Ca₂LaIrO₆ (space group P2₁/c, No. 14), 193Ir Mössbauer spectrum
functional: r2SCAN
isomer shift (IS) at the Ir site relative to Ir metal: -0.11 mm/s

HfIrGa (space group Pnma, No. 62), 193Ir Mössbauer spectrum
functional: r2SCAN
isomer shift (IS) at the Ir site relative to Ir metal: 1.41 mm/s

TaIrZn (space group Cmcm, No. 63), 193Ir Mössbauer spectrum
functional: r2SCAN
isomer shift (IS) at the Ir site relative to Ir metal: 1.63 mm/s

Ti₂CrIr (space group P4/mmm, No. 123), 193Ir Mössbauer spectrum
functional: r2SCAN
isomer shift (IS) at the Ir site relative to Ir metal: 1.78 mm/s

W₃IrB₃ (space group Cmcm, No. 63), 193Ir Mössbauer spectrum
functional: r2SCAN
isomer shift (IS) at the Ir site relative to Ir metal: 0.44 mm/s

Ag₂IrO₅ (space group C2/c, No. 15), 193Ir Mössbauer spectrum
functional: r2SCAN
isomer shift (IS) at the Ir site relative to Ir metal: 0.95 mm/s

LiEu₂IrO₆ (space group P2₁/c, No. 14), 193Ir Mössbauer spectrum
functional: r2SCAN
isomer shift (IS) at the Ir site relative to Ir metal: 0.51 mm/s

Rb₂GdIrO₆ (space group Fm3̄m, No. 225), 193Ir Mössbauer spectrum
functional: r2SCAN
isomer shift (IS) at the Ir site relative to Ir metal: 1.52 mm/s